With r²SCAN, we obtain for Rh5CuZn4 (P4/mmm, no. 123) a copper electric field gradient (Vzz) of 0.51 ×10²¹ V/m², an electric field gradient asymmetry η at the copper nucleus of 0.00, a modulus of the copper nuclear quadrupole coupling e²Qq/h of 2.69 MHz and a position of the highest-frequency peak in the copper NQR spectrum of 1.35 MHz.
Calculations on Sc2W4Zn3C3 (C2/c, no. 15) with r²SCAN yield a formation enthalpy of -0.29 eV per atom.
With r²SCAN, we obtain for Sc4AuIn3 (P4/mmm, no. 123) a formation enthalpy of -0.61 eV per atom.
With r²SCAN, we obtain for CePt3 (Pm-3m, no. 221) an electronic density of states at the Fermi level N(EF) of 0.51 per eV per atom.
Calculations on ordered Zn2Al0.5Ga1.5O5 (Fmm2, no. 42) with GGA-PBEsol (remark: doubtful) yield a mean high-frequency relative permittivity of 4.730 and an isotropically averaged refractive index n(λ → ∞) of 2.175.
Calculations on TlSbP2S6 (P21) with r2SCAN+rVV10 and r2SCAN yield a C46 of 3.1 GPa.
Calculations on Ca3In2Ge3O12 (Ia-3d, no. 230) with r²SCAN yield a modulus of the indium nuclear quadrupole coupling e²Qq/h of 36.5 MHz, a position of the highest-frequency peak in the indium NQR spectrum of 6.09 MHz, a germanium electric field gradient (Vzz) of -4.48 ×10²¹ V/m², an electric field gradient asymmetry η at the germanium nucleus of 0.00, a modulus of the germanium nuclear quadrupole coupling e²Qq/h of 21.2 MHz and a position of the highest-frequency peak in the germanium NQR spectrum of 3.54 MHz.
Calculations on the Cs3GeTe3(11-1) surface (C2/c, no. 15) with r2SCAN+rVV10 yield a surface energy σ of 0.27 J/m2.
Calculations on V2MoAu (P4/mmm) with HSE yield a DOS near EF (about ±0.2 eV) of 0.824 states/eV per atom and an average vF of 3.364 10⁵ m/s.
Calculations on the MgHf2In3(110) surface (Cmmm, no. 65) (terminated by a half-occupied layer of In, with In and Hf beneath) with r²SCAN yield a direction-averaged surface stress (tensile positive) of 1.5 N/m.
Calculations on K6Si2OS6 (P2_1/c, no. 14) with diffusion Monte Carlo on cohesion (with LDA's fixed nodes, against r2SCAN) yield a DMC correction to the cohesive energy of 0.02 eV per atom.
Calculations on Zn_Li in alpha-Li2O with DD-RSH-CAM yield an E(+1/0) - E_VBM of 7.53 eV, an E_CBM - E(+1/0) of 1.59 eV, an E(0/−1) - E_VBM of 7.79 eV, an E_CBM - E(0/−1) of 1.33 eV, an E(−1/−2) - E_VBM of 8.64 eV and an E_CBM - E(−1/−2) of 0.48 eV.
With r2SCAN+rVV10 shifted to the HSE06 gap, we obtain for C14H16N2O5S (P-1) a n∞ of 1.76, an ion-clamped dielectric constant of 3.10, a refractive index at 589 nm of 1.81, a zero-frequency electronic birefringence Δn(0) of 0.429, an optical birefringence at 589 nm of 0.492 and an Abbe no. of 20.
With r2SCAN+rVV10, we obtain for Y4P3 (R-3m) an unscreened plasma frequency of 2.46 eV, an RMS Fermi velocity of 4.56 ×10⁵ m/s, a ρ0λ product of 38.3 ×10⁻¹⁶ Ω m², a lowest plasma frequency ωp of 1.11 eV, a largest intraband plasma frequency of 2.91 eV and a ρλ product along the best axis of 27.3 ×10⁻¹⁶ Ω m².
With r²SCAN, we obtain for Sn7Cl2F12 (P-6, no. 174) a Sn–F nearest-neighbor distance of 2.06 Å and a Sn–Cl nearest-neighbor distance of 3.16 Å.
Calculations on La3Rh3Sn (Cmcm, no. 63) with r²SCAN yield a tin electric field gradient (Vzz) of 5.32 ×10²¹ V/m² and an electric field gradient asymmetry η at the tin nucleus of 0.01.